Rb8Ag2WS8 (C2)
functional: HSE06
theoretical direct band gap: 1.94 eV
theoretical band gap including spin-orbit coupling: 1.84 eV

BaSi6ON8 (Imm2)
functional: r2SCAN
electric field gradient (EFG) V_zz at barium nuclei: -8.51 ×10²¹ V/m²
(V_xx − V_yy)/V_zz at the Ba site: 0.85
modulus of the barium nuclear quadrupole coupling e²Qq/h: 48.6 MHz
highest-frequency Ba NQR line: 27.0 MHz
electric field gradient (EFG) V_zz at oxygen nuclei: 8.15 ×10²¹ V/m²
(V_xx − V_yy)/V_zz at the O site: 0.49

Na2HgMnBr6 (R3)
functional: r2SCAN+U+rVV10
energy above the hull (EAH): 47 meV atom⁻¹
volumetric mass density: 4.67 g/cc
ΔH_f (incl. SOC): -1.208 eV/atom

In2AlAsSb2 (P3m1)
functional: PBE0
theoretical largest energy gap near the Fermi level: 0.989 eV
theoretical E_gap (HOMO-LUMO): 0.989 eV